Calculated properties

r2SCAN+U+rVV10 gives KSrCrCl6 (space group P-31c) a magnetization M of 0.33 Bohr magnetons per atom.
r2SCAN+rVV10 predicts that monoclinic La₃Fe₆Si₂Ge (space group C2/m) has a cell volume per atom of 18.8 A^3/atom.
DFT (r2SCAN) gives 121Sb Mössbauer spectroscopy of orthorhombic Li₈Sb₂S (space group Immm) an antimony isomer shift referenced to InSb of 2.05 mm/s, a Mössbauer quadrupole coupling of antimony of 2.40 mm/s, an EFG V_zz (Sb) of -5.47 ×10²¹ V/m² and an electric field gradient asymmetry η at the antimony nucleus of 0.02.
DFT (PBEsol) gives a (110)-oriented orthorhombic vanadium dioxide surface (space group Cmcm) (4.7 Å thick) a surface energy of 0.56 J/m^2.
r2SCAN+U predicts that trigonal CaMn(CO₃)₂ (space group P-3) has a lowest optical phonon frequency of 94 cm-1.
DFT (r2SCAN) gives hexagonal Zn₂WMoN₄ (space group P-6m2) an effective e_33 along the optimum direction of 0.33 C m⁻², a longitudinal d_max of 0.9 pC/N, a largest shear piezoelectric strain coefficient of 1.8 pC/N, a hydrostatic piezoelectric strain coefficient (magnitude) of 0.0 pC/N, a maximum longitudinal g coefficient of 2.9 mV m/N and a square of the maximum thickness-mode electromechanical coupling factor of 0.1 %.
DFT (r2SCAN) gives Ti6TaMo2 (space group C2/m) a L* of 78, an a* coordinate in CIELAB color space of 1, a b* coordinate in CIELAB colour space of 3 and a chroma C* of 3.
r2SCAN+rVV10 predicts that triclinic C₂₀H₂₅NO₅ (space group P1) has a nitrogen 2p occupation number per atom of 3.4 and a DOS-weighted average of E − E_VBM over occupied N 2p states of -3.65 eV.
DFT (r2SCAN) gives trigonal CaZrRuO₆ (space group P-31c) a mean vibrational wavenumber of the Ca sublattice of 191 cm-1, a mean vibrational wavenumber of the Zr sublattice of 158 cm-1, a mean vibrational wavenumber of the Ru sublattice of 253 cm-1 and a mean vibrational wavenumber of the O sublattice of 407 cm-1.
r2SCAN with HSE06 band edges predicts that N vacancy in Hf2ON2 (space group I4/mmm) (in the growth that favours it most) (remark: further charges may be stable) has a defect formation energy with E_F halfway between the VBM and CBM of 1.71 eV.
DFT (r2SCAN) predicts that tetragonal ZnIn₂ (space group I4/mcm) has a Bader partial charge averaged over Zn sites of -0.15 e and a Bader partial charge averaged over In sites of 0.07 e.
DFT (PBEsol) gives a (001)-oriented orthorhombic lanthanum yttrium oxide surface (space group Pnma) (5.8 Å thick) a valence band maximum below the vacuum level of 5.25 eV.
r2SCAN+rVV10 with HSE06 band edges gives K vacancy in K2ThSeS2 (space group C2/m) (site 2a at 0 0 0) (remark: further charges may be stable) a zero-phonon line (ZPL) for electron capture at q = 0 of 2.77 eV, a Franck–Condon relaxation energy on electron trapping by the 0 charge state of 0.64 eV, an average phonon energy for electron capture in charge state 0 of 22 meV, a lower bound on the HR factor for electron capture at charge 0 of 29.4, a classical electron capture barrier ΔE_b (initial charge 0) of 1.80 eV and an E_em (radiative e⁻ capture, initial charge 0) of 2.14 eV.
Experiment gives CuInS2 (I-42d) a refractive index of 2.7907 (at 900 nm, in the basal plane) and a refractive index of 2.5918 (at 2000 nm, along c). r2SCAN shifted to the HSE06 gap predicts that chalcopyrite CuInS2 (space group I-42d) has a real part of the refractive index at 589 nm with the electric field perpendicular to c of 2.88 and a refractive index at 589 nm for light polarized along c of 2.81.
DFT (r2SCAN) gives CaLaMg2 (space group P4/mmm) a Bader partial charge averaged over Ca sites of 1.21 e, a Bader partial charge averaged over La sites of 0.57 e and a Bader partial charge averaged over Mg sites of -0.89 e.
r2SCAN+rVV10 gives a small electron polaron in tetragonal diindium tritelluride (space group I4₁md) (remark: no self-trapped carrier was found) a trapping energy of 0.00 eV.
DFT (r2SCAN) gives orthorhombic Mg₂Ir₂B (space group Cmmm) (remark: elastically unstable) a density ρ of 10.3 g/cm^3.
r2SCAN+rVV10 predicts that rhombohedral NaAc₂USe₆ (space group R3) has a hull distance of 111 meV/atom, a cohesive energy (E_coh) of 4.92 eV/atom, a density ρ of 6.37 g/cm^3 and a formation enthalpy with spin-orbit coupling of -1.829 eV/atom.
hybrid DFT (HSE06) gives a random alloy of YV0.25As0.75O4 (space group I41/amd) a calculated energy band gap of 5.24 eV.
DFT (r2SCAN) predicts that rhombohedral La₂CoSn (space group R3m) ((11-20) biaxial strain, ε = +0.8%) has an out-of-plane strain normal to (11-20) of -0.683 %.
DFT (r2SCAN) gives orthorhombic CsNa₂CuO₂ (space group Pnnm) an average atomic basin volume of cesium from Bader analysis of 34.6 Å³, an average atomic basin volume of sodium from Bader analysis of 9.3 Å³, an average atomic basin volume of copper from Bader analysis of 21.9 Å³ and an average atomic basin volume of oxygen from Bader analysis of 19.0 Å³.
r2SCAN with spin–orbit coupling gives trigonal K₂SnAs₂S₆ (space group P-3) an intrinsic electron or hole concentration at 900 K of 3.2e+16 cm⁻³.
HSEsol gives rhombohedral InAu₂Sb (space group R-3m) a lowest optical-branch frequency at the BZ center (negative for an imaginary mode) of 79.67 cm-1.
AM05 gives monoclinic Rb₂AgInI₄ (space group P2/m) (remark: doubtful) a directionally averaged hole effective mass (harmonic mean) of 1.031 m_0.
r2SCAN+DMFT at 600 K with a fixed double counting, paramagnetic predicts that Mn2Te3 (space group P-31c) (double counting: fixed, kelvin: 600) has a charge gap of the paramagnetic DMFT solution of 0.0 eV, a maximum persistent local moment μ_loc (one Cartesian component, paramagnetic DMFT) of 3.76 Bohr magnetons and a largest DMFT instantaneous local moment m_inst along the spin quantisation axis of 3.90 Bohr magnetons.
DFT (r2SCAN) gives orthorhombic Cu₄MgO₃ (space group Immm) a cell volume per atom of 11.6 A^3/atom.
DFT (r2SCAN) gives orthorhombic TbFeC₂ (space group Amm2) a C11 of 222 GPa, a C12 of 54.1 GPa, a C13 of 80.8 GPa, a C22 of 387 GPa, a C23 of 133 GPa and a C33 of 310 GPa.
HSE06+D3 gives rhombohedral Cu₂VTe₂ (space group R-3m) a largest site-resolved magnetic moment of 2.51 Bohr magnetons, a saturation magnetisation μ_0M_s of 0.00 T and an energy advantage of parallel spin alignment over the best alternative arrangement of -27 meV per magnetic atom.
DFT (r2SCAN) predicts that orthorhombic CaMg₂Rh (space group Pnma) has an rms displacement of Rh along the a axis at 298 K of 0.095 Å, a b-axis RMS displacement of Rh at 298 K of 0.102 Å and a root mean square atomic displacement (Rh, ∥ c, 298 K) of 0.108 Å.
DFT (r2SCAN) gives tetragonal Mg₂AuBi (space group P4/mmm) a C11 of 94.8 GPa, a C12 of 54.1 GPa, a C13 of 47.7 GPa, a C33 of 67.8 GPa, a C44 of 5.7 GPa and a C66 of 23.0 GPa.
r2SCAN+rVV10 gives Fd-3m ZrW2(110) on Im-3m W(110) a work of separation W_sep of 5.39 J/m^2, a shortest interfacial contact distance of 2.66 Å and a work function difference (film minus the substrate) of -1.01 eV.
DFT (r2SCAN) gives Nb3Ru (space group Fm-3m) (at 10 GPa) a cell volume per atom of 15.9 A^3/atom.